{"compound": "C9H3N3", "space_group": "P21", "method": "HSE06", "calculated smallest valence-to-conduction band separation at the same k-point [eV]": 4.53, "calculated band-gap energy (incl. SOC) [eV]": 4.52}
{"compound": "D019 Ti3In", "space_group": "P6_3/mmc", "system": "+1% (0001) biaxial strain, out-of-plane dimension fixed", "method": "r²SCAN", "density of electronic states g(E) within roughly 0.2 eV on either side of the Fermi level [states/eV per atom]": 0.876, "strain energy E_s [meV per atom]": 2.328, "half-trace of the in-plane stress tensor (compression negative) [GPa]": 2.619}
{"compound": "barium gallium oxide (BaGa4O7)", "space_group": "Pmn2_1", "system": "fluorine atom occupying an oxygen lattice site, Wyck. 4b, frac. coords. 0.13 0.72 0.86", "method": "r2SCAN with HSE06 band edges", "E(+/-) - E_VBM [eV]": 3.92, "E_CBM - E(+/-) [eV]": 0.66}
{"compound": "Mo3P", "space_group": "I-42m", "method": "r²SCAN", "heat of formation [eV per atom]": -0.36}
{"compound": "Mo7Ag", "space_group": "P4/mmm", "method": "EAM (force field)", "lowest ω_opt(Γ) (< 0 if imaginary) [1/cm]": 137.8}
{"compound": "amorphous Sb25Ge11Se64", "method": "r2SCAN+rVV10", "remark": "a learned potential made the glass; its conductivities tend to be high", "Cahill–Pohl κ_min at room temperature [W/mK]": 0.25, "Cahill-Pohl lower limit to the thermal conductivity at high T [W/mK]": 0.26, "longitudinal wave velocity [km s⁻¹]": 2.20, "transverse sound velocity [km s⁻¹]": 1.17}
{"compound": "InGaAs2(100) [P-4m2] [zincblende (110)]/Cu2HgSiTe4(001) [I-42m] stack", "method": "r2SCAN+rVV10 with HSE06 band edges", "VBO (InGaAs2 relative to Cu2HgSiTe4) [eV]": -0.21, "CBO (InGaAs2 relative to Cu2HgSiTe4) [eV]": -0.34}
{"compound": "calcium tin selenide (CaSn3Se4)", "space_group": "Cmmm", "method": "LDA", "calculated occupied-unoccupied gap [eV]": 0.000}
{"compound": "ScS(100) [Fm-3m]/Bi2SiO5(110) [Cmc2_1] junction", "method": "r2SCAN+rVV10", "remark": "this method failed a lab check: work of separation", "work of separation per unit area [J m⁻²]": 1.39}
{"compound": "Mo3Se2S4", "space_group": "P3m1", "method": "r2SCAN+rVV10", "calculated logarithmic volume derivative of the minimum direct bandgap [eV]": -1.55, "bulk modulus of elasticity [GPa]": 35.8}
{"compound": "Cmcm TaB(010) on P42/nmc HfO2(001)", "method": "r2SCAN+rVV10 with HSE06 band edges", "remark": "this method failed a lab check: a barrier's change between two metals on one substrate", "n-SBH [eV]": 1.85, "p-SBH [eV]": 4.45}
{"compound": "Sb3Br2F16", "space_group": "C2/c", "method": "r2SCAN+rVV10", "heat of formation [eV per atom]": -2.17}
{"compound": "cesium indium copper selenide (CsInCuSe2)", "space_group": "Cmme", "method": "r²SCAN", "heat of formation [eV per atom]": -0.54}
{"compound": "Rb4NpPu3O8", "space_group": "R-3m", "method": "r²SCAN", "absolute local spin moment on Np including SOC [μ_B]": 3.17, "absolute local spin moment on Pu including SOC [μ_B]": 4.22}
{"compound": "CdWN2", "space_group": "P63/mmc", "method": "Boltzmann equation in r2SCAN", "fraction of the phonon thermal conductivity carried by interband tunneling at room temperature (r2SCAN BTE) [%]": 0.27, "r2SCAN Boltzmann-equation mean phonon linewidth relative to frequency at room temperature [%]": 0.57}
{"compound": "Nb2Se", "space_group": "C2/m", "system": "(100) surface, ending in Se over 2 Nb", "method": "r²SCAN", "γ_surf [J m⁻²]": 0.96}